Q: What does r2SCAN give for NpPt3 [P63/mmc]?
A: The energy above hull is 0.0 meV/atom, the cohesive energy is 6.25 eV/atom, the states at Fermi level is 0.33 per eV per atom, the unenhanced Sommerfeld coefficient is 3.16 mJ/(mol K²), the density is 19.17 g/cm³ and the formation energy with spin-orbit coupling is -0.882 eV/atom.

Task: estimate the r2SCAN result for V6MoRu [Amm2].
Answer: energy above hull 36 meV/atom, cohesive energy 5.18 eV/atom, states at Fermi level 1.04 per eV per atom, unenhanced Sommerfeld coefficient 19.68 mJ/(mol K²) and density 7.74 g/cm³

Q: What does r2SCAN give for SnCo$_{2}$Hf$_{2}$ [Cmmm]?
A: The energy above hull is 65 meV/atom, the cohesive energy is 5.43 eV/atom, the states at Fermi level is 0.58 per eV per atom, the unenhanced Sommerfeld coefficient is 6.80 mJ/(mol K²), the density is 11.36 g/cm³ and the formation energy with spin-orbit coupling is -0.347 eV/atom.

Q: What does r2SCAN give for In$_{2}$ZnPt$_{2}$PdZr$_{3}$ [Amm2]?
A: The energy above hull is 0.0 meV/atom, the cohesive energy is 5.17 eV/atom, the states at Fermi level is 0.29 per eV per atom, the unenhanced Sommerfeld coefficient is 6.12 mJ/(mol K²), the density is 10.48 g/cm³ and the formation energy with spin-orbit coupling is -0.858 eV/atom.

Q: What does r2SCAN+rVV10 give for GaAu$_{3}$Ba$_{2}$Sb$_{4}$ [P$\bar{4}$m2]?
A: The energy above hull is 53 meV/atom, the cohesive energy is 3.65 eV/atom, the states at Fermi level is 0.27 per eV per atom, the unenhanced Sommerfeld coefficient is 6.4 mJ/(mol K²), the density is 8.86 g/cm³ and the formation energy with spin-orbit coupling is -0.644 eV/atom.

Q: What does r2SCAN give for Nb$_{2}$Ta$_{5}$Ti [I4/mmm]?
A: The energy above hull is 31 meV/atom, the cohesive energy is 7.14 eV/atom, the states at Fermi level is 1.38 per eV per atom, the unenhanced Sommerfeld coefficient is 25.92 mJ/(mol K²), the density is 13.2 g/cm³ and the formation energy with spin-orbit coupling is 0.017 eV/atom.

Task: estimate the r2SCAN result for TiMnCu4In2 [P4/mmm].
Answer: energy above hull 26 meV/atom, cohesive energy 3.64 eV/atom, states at Fermi level 0.40 per eV per atom, unenhanced Sommerfeld coefficient 7.44 mJ/(mol K²) and density 8.21 g/cm³

Task: estimate the r2SCAN result for ZnAuCu$_{2}$Mg$_{2}$Sc$_{2}$ [P$\bar{4}$m2].
Answer: energy above hull 37 meV/atom, cohesive energy 3.40 eV/atom, states at Fermi level 0.54 per eV per atom, unenhanced Sommerfeld coefficient 10.24 mJ/(mol K²), density 6.46 g/cm³ and formation energy with spin-orbit coupling -0.391 eV/atom

Q: What does r2SCAN give for Sr2PdCuP2 [P-6m2]?
A: The energy above hull is 0.0 meV/atom, the cohesive energy is 4.10 eV/atom, the states at Fermi level is 0.19 per eV per atom, the unenhanced Sommerfeld coefficient is 2.76 mJ/(mol K²) and the density is 5.26 g/cm³.

Task: estimate the r2SCAN result for La$_{8}$Si$_{5}$Sb [I$\bar{4}$].
Answer: energy above hull 4 meV/atom, cohesive energy 4.95 eV/atom, states at Fermi level 0.71 per eV per atom, unenhanced Sommerfeld coefficient 23.5 mJ/(mol K²), density 5.47 g/cm³ and formation energy with spin-orbit coupling -0.859 eV/atom

Q: What does r2SCAN give for IrRuTaSc [F$\bar{4}$3m]?
A: The energy above hull is 88 meV/atom, the cohesive energy is 7.05 eV/atom, the states at Fermi level is 0.64 per eV per atom, the unenhanced Sommerfeld coefficient is 6.04 mJ/(mol K²), the density is 13.37 g/cm³ and the formation energy with spin-orbit coupling is -0.702 eV/atom.

Task: estimate the r2SCAN result for NbScAs$_{2}$ [R3m].
Answer: energy above hull 76 meV/atom, cohesive energy 5.17 eV/atom, states at Fermi level 0.04 per eV per atom, unenhanced Sommerfeld coefficient 0.36 mJ/(mol K²) and density 6.28 g/cm³

Q: What does r2SCAN give for Nb$_{8}$C$_{2}$N [C2/m]?
A: The energy above hull is 83 meV/atom, the cohesive energy is 7.02 eV/atom, the states at Fermi level is 0.50 per eV per atom, the unenhanced Sommerfeld coefficient is 13.1 mJ/(mol K²) and the density is 7.89 g/cm³.

Q: What does r2SCAN give for Pd$_{3}$LaAs$_{2}$ [C2/m]?
A: The energy above hull is 0.0 meV/atom, the cohesive energy is 4.59 eV/atom, the states at Fermi level is 0.41 per eV per atom, the unenhanced Sommerfeld coefficient is 5.82 mJ/(mol K²) and the density is 9.02 g/cm³.

Q: What does r2SCAN give for Pt$_{3}$Ca$_{2}$Si$_{5}$ [Ibam]?
A: The energy above hull is 0.0 meV/atom, the cohesive energy is 5.34 eV/atom, the states at Fermi level is 0.27 per eV per atom, the unenhanced Sommerfeld coefficient is 6.4 mJ/(mol K²), the density is 7.78 g/cm³ and the formation energy with spin-orbit coupling is -0.874 eV/atom.

Task: estimate the r2SCAN result for A15 AuTa$_{3}$ [Pm$\bar{3}$n].
Answer: energy above hull 55 meV/atom, cohesive energy 6.88 eV/atom, states at Fermi level 1.47 per eV per atom, unenhanced Sommerfeld coefficient 13.88 mJ/(mol K²), density 17.37 g/cm³ and formation energy with spin-orbit coupling -0.098 eV/atom